Calculated properties

compound	symmetry	functional	formation energy per atom [eV/atom]
Mg₄IrPtGe₂	P6̄m2	r2SCAN	-0.6